{"formula": "Sb2TeSe2", "sg": "R-3m", "case": "Te vacancy, in the growth that favours it most", "xc": "r2SCAN+rVV10 with HSE06 band edges", "remark": "further charges may be stable", "formation energy with Fermi level in mid gap [eV]": 1.06}
{"formula": "1T-ZrSe₂", "sg": "P3̄m1", "case": "Sc_Zr center, in the growth that favours it most", "xc": "r2SCAN+rVV10 with HSE06 band edges", "formation energy with Fermi level in mid gap [eV]": 0.24}